r2SCAN run on PrSO5H (P21/c, no. 14), at 300 K finished: phonon frequency at which cumulative κ_lat reaches 50% of the total = 53 cm^-1, phonon frequency at which cumulative κ_lat reaches 90% of the total = 161 cm^-1